Sc₃RhO (No. 63); r²SCAN; C44 25.6 GPa; C55 73.9 GPa; C66 58.5 GPa